Simulation summary

When Tm3Mg5Pd8 in No. 221 is calculated with r2SCAN, the density is 8.75 g/cm³, the energy above competing phases is 7 meV/atom and the states at Fermi level is 0.49 per eV per atom. We ran r²SCAN+rVV10 on KSnP in No. 160 and found that its density is 3.59 g/cm³, its energy above competing phases is 8 meV/atom and its cohesive energy is 3.10 eV/atom. We ran PET-OMat-S (machine-learned potential) on InGa2PBi2 in I-4m2 and found that its bulk modulus is 39 GPa. When Ba2NiTiO5 in No. 123 is calculated with r²SCAN+rVV10, the volume is 13.7 Å³/atom.